Calculated properties

We ran r2SCAN on Ag2Au8Zn3 (Cmmm, #65) and found that its Ag-site Vzz is -6.17 ×10²¹ V/m² and its asymmetry parameter of the electric field gradient at Ag is 0.58. When electrons in Sr3Al4O9 (P-1) is calculated with r2SCAN + spin-orbit coupling, the thermoelectric power at 300 K and a carrier density of 1e+18 cm⁻³ is -388 uV/K, the thermoelectric power at 300 K and a carrier density of 1e+19 cm⁻³ is -199 uV/K and the thermoelectric power at 300 K and a carrier density of 1e+20 cm⁻³ is -61 uV/K. When Sr4CuAgN2 (Amm2) is calculated with r2SCAN, the N_4d(EF) of Sr in states/(eV·Sr atom) is 0.077, the N_3d(EF) of Cu in states/(eV·Cu atom) is 0.013, the N_4d(EF) of Ag in states/(eV·Ag atom) is 0.006 and the N_2p(EF) of N in states/(eV·N atom) is 0.067. We ran PBEsol+D3(BJ) on NaAlSi (P4/nmm, #129) (+1% (001) biaxial strain) and found that its density of states within about 0.2 eV of the Fermi energy is 0.143 states/eV per atom, its total energy per atom referenced to zero strain is 1.259 meV/atom and its average in-plane stress (tensile positive) is 1.135 GPa.